Computed values

With DFT-r2SCAN, we obtain for RhTi3S6 (R-3) a volume-normalised absorption cross-section of a small spherical particle in water over 400–700 nm of 17 μm²/μm³ and a volume-normalised absorption cross-section of a small spherical particle in water over 700–1350 nm of 9.2 μm²/μm³.

Calculations on Y2Zn3Ge (Pmm2, #25) with DFT-r2SCAN yield a volume-normalised absorption cross-section of a small spherical particle in water over 400–700 nm of 22 μm²/μm³ and a volume-normalised absorption cross-section of a small spherical particle in water over 700–1350 nm of 8.1 μm²/μm³.

Calculations on Sr3Pd2Zn3 (Cmcm) with DFT-r2SCAN yield a volume-normalised absorption cross-section of a small spherical particle in water over 400–700 nm of 30 μm²/μm³ and a volume-normalised absorption cross-section of a small spherical particle in water over 700–1350 nm of 5.8 μm²/μm³.

Calculations on RuPt2Sn4 (R-3m, #166) with DFT-r2SCAN yield a volume-normalised absorption cross-section of a small spherical particle in water over 400–700 nm of 13 μm²/μm³ and a volume-normalised absorption cross-section of a small spherical particle in water over 700–1350 nm of 5.9 μm²/μm³.

With DFT-r2SCAN, we obtain for Ca3Ir (Pnma) a volume-normalised absorption cross-section of a small spherical particle in water over 400–700 nm of 25 μm²/μm³ and a volume-normalised absorption cross-section of a small spherical particle in water over 700–1350 nm of 7.5 μm²/μm³.

Calculations on Ca2Os3B5 (C2, #5) with DFT-r2SCAN yield a volume-normalised absorption cross-section of a small spherical particle in water over 400–700 nm of 11 μm²/μm³ and a volume-normalised absorption cross-section of a small spherical particle in water over 700–1350 nm of 6.8 μm²/μm³.

With DFT-r2SCAN, we obtain for Y3Mg3PdCuGa (P-6, #174) a volume-normalised absorption cross-section of a small spherical particle in water over 400–700 nm of 22 μm²/μm³ and a volume-normalised absorption cross-section of a small spherical particle in water over 700–1350 nm of 5.6 μm²/μm³.

Calculations on Mn6FeSnN2 (P4/mmm) with DFT-r2SCAN yield a volume-normalised absorption cross-section of a small spherical particle in water over 400–700 nm of 16 μm²/μm³ and a volume-normalised absorption cross-section of a small spherical particle in water over 700–1350 nm of 6.2 μm²/μm³.

Calculations on Sr2Pt4In3Bi (P-4m2, #115) with DFT-r2SCAN yield a volume-normalised absorption cross-section of a small spherical particle in water over 400–700 nm of 29 μm²/μm³ and a volume-normalised absorption cross-section of a small spherical particle in water over 700–1350 nm of 3.8 μm²/μm³.

Calculations on Y3In3HfTe8 (R-3m) with r²SCAN+rVV10 yield a volume-normalised absorption cross-section of a small spherical particle in water over 400–700 nm of 7.8 μm²/μm³ and a volume-normalised absorption cross-section of a small spherical particle in water over 700–1350 nm of 1.2 μm²/μm³.

With DFT-r2SCAN, we obtain for La3Rh7Sb4 (C2/m) a volume-normalised absorption cross-section of a small spherical particle in water over 400–700 nm of 17 μm²/μm³ and a volume-normalised absorption cross-section of a small spherical particle in water over 700–1350 nm of 5.4 μm²/μm³.

With DFT-r2SCAN, we obtain for MgNi6Ge6 (P6/mmm) a volume-normalised absorption cross-section of a small spherical particle in water over 400–700 nm of 15 μm²/μm³ and a volume-normalised absorption cross-section of a small spherical particle in water over 700–1350 nm of 4.9 μm²/μm³.

With DFT-r2SCAN, we obtain for Ca2LaAl6 (P6/mmm, #191) a volume-normalised absorption cross-section of a small spherical particle in water over 400–700 nm of 16 μm²/μm³ and a volume-normalised absorption cross-section of a small spherical particle in water over 700–1350 nm of 5.7 μm²/μm³.

With DFT-r2SCAN, we obtain for MgRh6Bi4 (P-6m2) a volume-normalised absorption cross-section of a small spherical particle in water over 400–700 nm of 14 μm²/μm³ and a volume-normalised absorption cross-section of a small spherical particle in water over 700–1350 nm of 5.4 μm²/μm³.

Calculations on Ca2MgCu4Ga3 (P-4m2) with DFT-r2SCAN yield a volume-normalised absorption cross-section of a small spherical particle in water over 400–700 nm of 32 μm²/μm³ and a volume-normalised absorption cross-section of a small spherical particle in water over 700–1350 nm of 3.3 μm²/μm³.

Calculations on EuO (Fm-3m) with DFT-r2SCAN yield a volume-normalised absorption cross-section of a small spherical particle in water over 400–700 nm of 27 μm²/μm³ and a volume-normalised absorption cross-section of a small spherical particle in water over 700–1350 nm of 11 μm²/μm³.

With DFT-r2SCAN, we obtain for PdPt4Zn2 (R-3m, #166) a volume-normalised absorption cross-section of a small spherical particle in water over 400–700 nm of 19 μm²/μm³ and a volume-normalised absorption cross-section of a small spherical particle in water over 700–1350 nm of 3.2 μm²/μm³.

Calculations on ScPt9Sn2 (P4/mmm, #123) with DFT-r2SCAN yield a volume-normalised absorption cross-section of a small spherical particle in water over 400–700 nm of 9.4 μm²/μm³ and a volume-normalised absorption cross-section of a small spherical particle in water over 700–1350 nm of 2.9 μm²/μm³.

With DFT-r2SCAN, we obtain for ZrSnTe (I4/mmm) a volume-normalised absorption cross-section of a small spherical particle in water over 400–700 nm of 11 μm²/μm³ and a volume-normalised absorption cross-section of a small spherical particle in water over 700–1350 nm of 5.1 μm²/μm³.

With DFT-r2SCAN, we obtain for Mo2AlC (R3m) a volume-normalised absorption cross-section of a small spherical particle in water over 400–700 nm of 14 μm²/μm³ and a volume-normalised absorption cross-section of a small spherical particle in water over 700–1350 nm of 4.4 μm²/μm³.

Calculations on Ca4La2As3O2 (I4/mmm, #139) with DFT-r2SCAN yield a volume-normalised absorption cross-section of a small spherical particle in water over 400–700 nm of 6.7 μm²/μm³ and a volume-normalised absorption cross-section of a small spherical particle in water over 700–1350 nm of 3.0 μm²/μm³.

Calculations on La4YMg (P4/mmm, #123) with DFT-r2SCAN yield a volume-normalised absorption cross-section of a small spherical particle in water over 400–700 nm of 17 μm²/μm³ and a volume-normalised absorption cross-section of a small spherical particle in water over 700–1350 nm of 4.1 μm²/μm³.

Calculations on InSnBi2 (Fm-3m, #225) with r²SCAN+rVV10 yield a volume-normalised absorption cross-section of a small spherical particle in water over 400–700 nm of 6.9 μm²/μm³ and a volume-normalised absorption cross-section of a small spherical particle in water over 700–1350 nm of 1.9 μm²/μm³.

With DFT-r2SCAN, we obtain for Ca3RhZn (Pmmn, #59) a volume-normalised absorption cross-section of a small spherical particle in water over 400–700 nm of 28 μm²/μm³ and a volume-normalised absorption cross-section of a small spherical particle in water over 700–1350 nm of 7.2 μm²/μm³.